DFT results

triclinic Li₂IrBr₂Cl₄ (P-1) / DFT (LDA) / density of electronic states g(E) within roughly 0.4 eV on either side of the Fermi level: 0.635 states/eV per atom
rhombohedral CsRuCl₆ (R-3m) / r²SCAN+rVV10 / hole eff. mass (ab plane): 1.5 m0 / hole effective mass along c: 4.9 m0
monoclinic Sc₂Hf₃Fe₂ (C2/m) / DFT (r2SCAN) / Néel temperature TN: 306 K / mean-field estimate of the ordering temperature: 427 K / bandwidth of spin-wave excitations: 227 meV
Hf5Mo4 (P-3m1) / HISS / density of electronic states g(E) within roughly 0.2 eV on either side of the Fermi level: 0.690 states/eV per atom
trigonal W₃MoSe₄S₄ (P3m1) / r²SCAN+rVV10 / K0: 56 GPa
monoclinic CsLiSO₃·2H₂O (Cm) / DFT (r2SCAN) / cesium electric field gradient (Vzz): 7.92 ×10²¹ V/m² / Cs quadrupolar asymmetry parameter ηQ: 0.10 / abs(CQ) for Cs: 0.657 MHz / highest-frequency Cs NQR line: 0.141 MHz / lithium electric field gradient (Vzz): 0.064 ×10²¹ V/m² / Li quadrupolar asymmetry parameter ηQ: 0.27
tetragonal BaHCl (barium hydride chloride) (P4/nmm), hole carriers / r²SCAN+SOC / Seebeck coefficient at 600 K and a carrier concentration of 1e+18 cm⁻³: 750 μV/K / Seebeck coefficient at 600 K and a carrier concentration of 1e+19 cm⁻³: 552 μV/K / Seebeck coefficient at 600 K and a carrier concentration of 1e+20 cm⁻³: 354 μV/K / Seebeck coefficient at 600 K and a carrier concentration of 1e+21 cm⁻³: 166 μV/K
tetragonal EuAuP (I-4m2) / DFT (r2SCAN) / E_form: -1.01 eV/atom
orthorhombic LaRhO₃ (lanthanum rhodium oxide) (Pnma), hole carriers / r²SCAN+SOC (remark: The undoped crystal's own electrons and holes change the coefficient by 10 μV/K or more up to 10¹⁸ per cm³ at 600 K and up to 10¹⁹ at 900 K, and the second set's often at heavier doping and lower temperature too. Those values, of which some even have their sign reversed, hang on the gap, and on giving electrons and holes the same relaxation time. r2SCAN usually makes a gap too narrow. HSE06 gives these bands a gap of 2.12 eV) / maximum PF/τ at 300 K: 7.4 ×10¹⁰ W/(m K² s) / maximum PF/τ at 600 K: 21 ×10¹⁰ W/(m K² s) / maximum PF/τ at 900 K: 30 ×10¹⁰ W/(m K² s)
NbO2 (P-1) / DFT (r2SCAN) (remark: metallic, and in good metals electrons carry most of the heat) / K/μ: 1.92 / speed of longitudinal sound waves: 6.58 km s⁻¹ / vt: 3.65 km s⁻¹ / average acoustic velocity: 4.06 km s⁻¹ / θD: 518 K / κph,min: 1.4 W/(m·K); vs measured: NbO2 (tetragonal, I41/a): longitudinal speed of sound 7.877 km/s (298 K, Hill average from single-crystal constants, ultrasonic pulse), transverse speed of sound 4.069 km/s (298 K, Hill average from single-crystal constants, ultrasonic pulse), Debye temperature 597.1 K (298 K, from elastic constants, Hill average from single-crystal constants, ultrasonic pulse)
tetragonal F (elemental fluorine) (I4/m), at 2 GPa / r²SCAN+D3(BJ) / wavenumber of the lowest-lying optical phonon at the Brillouin zone centre (negative if imaginary): -92.53 cm⁻¹
monoclinic Mn₂VCl₆ (C2/m) / r²SCAN+U+rVV10 shifted to the HSE06 gap / zero-frequency electronic refractive index: 1.84 / high-frequency dielectric constant ε∞: 3.39 / index of refraction at 589 nm: 1.88 / birefringence Δn at long wavelengths: 0.064 / 589 nm birefringence: 0.074 / constringence: 36
Sc5TiIn2 (Amm2) / DFT (r2SCAN) (remark: metallic, and in good metals electrons carry most of the heat) / K/μ: 1.61 / speed of longitudinal sound waves: 5.30 km s⁻¹ / vt: 3.09 km s⁻¹ / average acoustic velocity: 3.43 km s⁻¹ / θD: 362 K / κph,min: 0.80 W/(m·K)
rhombohedral Sr₇Bi₂O₁₂ (R32) / hybrid DFT (HSE06) / E_form: -2.23 eV/atom
tetragonal Ag₂HgI₄ (silver tetraiodomercurate(II)) (I-4) / r²SCAN+rVV10 shifted to the HSE06 gap / zero-frequency electronic refractive index: 2.28 / high-frequency dielectric constant ε∞: 5.18 / index of refraction at 589 nm: 2.52 / birefringence Δn at long wavelengths: 0.008 / 589 nm birefringence: 0.001 / direct optical absorption onset E_onset at 1 μm⁻¹: 2.24 eV
zinc-blende GaN (F-43m) / DFT (r2SCAN) / lattice thermal conductivity along the most conductive direction at 300 K (BTE, r2SCAN): 224.11 W/(m·K)
cubic MnFeCoGe (F-43m) / DFT (r2SCAN) / shear modulus G: 96 GPa
Lu3Ga5O12 (Ia-3d), Zr on Lu's site, in the growth that favours it most / r²SCAN with HSE06 band edges (remark: further charges may be stable) / defect formation energy E^f for a mid-gap Fermi level: -0.48 eV
tetragonal LiCu₈ (I4/mmm) / r²SCAN+SOC / average volume per atom: 11.5 Å³/atom
trigonal LiBaHgF₆ (P312) / DFT (r2SCAN) / product of resistivity and electron mean free path along the least favourable axis: 166 ×10⁻¹⁶ Ω m² / transport spin polarization Pt: -100 %
monoclinic Mg₂HgTe₃ (Cc) / r²SCAN+rVV10 and r²SCAN / second-order elastic constant C44: 11.2 GPa / second-order elastic constant C55: 11.3 GPa / second-order elastic constant C66: 14.9 GPa / second-order elastic constant C15: 5.0 GPa / second-order elastic constant C25: -5.3 GPa / second-order elastic constant C35: -0.3 GPa
NiAs-type PtSn (P6₃/mmc) / hybrid DFT (HSE06) / density of electronic states g(E) within roughly 0.2 eV on either side of the Fermi level: 0.298 states/eV per atom / mean carrier speed at the Fermi energy: 12.25 10⁵ m/s
tetragonal Hf₃MnPd₁₂ (P4/mmm), +3% shear, axes [001] and [110] / HISS / calculated electronic band gap: 0.00 eV
rhombohedral CuFeSb(11-20) (R3m), film 8.1 angstroms in thickness / DFT (r2SCAN) / mean nearest-neighbour distance: 2.510 Å / vertical distance between the film's topmost and bottommost nuclei: 6.715 Å / minimum nearest-neighbour distance: 2.422 Å
triclinic Cu₃V₂F₁₂·12H₂O (P-1) / hybrid DFT (HSE06) / calculated minimum direct band gap: 2.96 eV
orthorhombic TaSnS₃Se (Pmc2₁) / rev-vdW-DF2 / E_form: -0.64 eV/atom
orthorhombic (NO₂)SbF₆ (nitryl hexafluoroantimonate) (Cmmm) / r²SCAN+SOC / r2SCAN+SOC band gap: 4.29 eV
monoclinic Sr₃S₂I₂ (C2/m) / r²SCAN+SOC / valence-band split-off energy: 0.28 eV / spin splitting of the valence band: 0.00 meV / α (VB spin splitting): 0.00 eV Å / conduction-band spin splitting: 0.00 meV / spin-splitting strength α in the conduction band: 0.00 eV Å
monoclinic InGaZnO₄ (indium gallium zinc oxide) (P2/m), (Si_{Ga} + Fᵢ) complex, long-range-ordered alloy / hybrid DFT (HSE06) (remark: Si_Ga–F_i(+2) can rearrange into a lower defect; Si_Ga–F_i can rearrange into a lower defect; the host may rearrange around Si_Ga–F_i(+2); F_i can rearrange into a lower defect) / association energy (> 0 is attractive) for Fermi energy at the valence band edge: -0.31 eV
trigonal Cu₃AuInSn (P3m1) / SevenNet-l3i5 (machine-learned potential) / wavenumber of the lowest-lying optical phonon at the Brillouin zone centre (negative if imaginary): 10.83 cm⁻¹
GaGeAsS (P3m1), at 300 K / r²SCAN+rVV10 / 50% quantile of the κL-weighted phonon frequency distribution for a 100 nm grain size: 79 cm⁻¹ / 90% quantile of the κL-weighted phonon frequency distribution for a 100 nm grain size: 131 cm⁻¹
orthorhombic Ca₄ZnCu₅Sn₂ (Amm2) / DFT (r2SCAN) / density of electronic states g(E) within roughly 0.4 eV on either side of the Fermi level: 0.415 states/eV per atom